First-principles data

With r2SCAN + SOC, we obtain for CrIn2Te4 in P-3m1 a Cr orbital moment for magnetization along the c axis of 0.032 μ_B and an orbital moment per Cr atom (M ∥ a) of -0.005 μ_B. Calculations on Mo3Mn in Pm-3n with r2SCAN + SOC yield an orbital moment per Mn atom (M ∥ a) of 0.016 μ_B. Calculations on Sr2YAlCr2O7 in Ima2 with r2SCAN + SOC yield an orbital moment per Cr atom (M ∥ a) of -0.025 μ_B. With r2SCAN + SOC, we obtain for FeNbTa in I4mm a Ta orbital moment for magnetization along the c axis of -0.034 μ_B, a Fe orbital moment for magnetization along the c axis of 0.057 μ_B, an orbital moment per Ta atom (M ∥ a) of -0.022 μ_B and an orbital moment per Fe atom (M ∥ a) of 0.061 μ_B.